1. tetragonal RuPd (space group P4/mmm, #123): PW91 (remark: doubtful: it includes the strain energy of another functional's geometry) mixing energy relative to Pd and Ru in the Fm-3m structure 204.7 meV per atom